According to r²SCAN, CoIr2Al3 in P4/mmm has a unit cell volume (6 atoms) of 76.62 Å³ and a volume per atom of 12.77 Å³. According to PET-OMat-S (machine-learned potential), NbMoWTiO8 in Pm (remark: doubtful: it relaxed to a cell whose proportions differ from the given one's by over 8%) has a unit cell volume of 144.6 Å³ and a number of atoms in the cell of 12. At the r2SCANh level, Rb2PtTe2 in Immm shows a unit cell volume of 352.0 Å³ and a number of formula units Z of 2. According to r²SCAN, Pd15AlSn4 in P4/mmm has a unit cell volume (Z = 1) of 314.4 Å³. At the r²SCAN level, YPd2O4 in I4_1/a shows a unit cell volume (Z = 4) of 330.4 Å³ and a volume per atom of 11.80 Å³. According to BEEF-vdW, PdNiGe in P4/nmm has a unit cell volume of 84.80 Å³, a number of atoms in the cell of 6 and a volume per atom of 14.13 Å³. At the PET-OMat-S (machine-learned potential) level, IrAsSe in P2_13 shows a unit cell volume of 218.0 Å³ and a number of formula units Z of 4. At the GGA-PBEsol level, Lu2TaN3O in Immm shows a unit cell volume of 182.4 Å³ and a number of atoms in the cell of 14.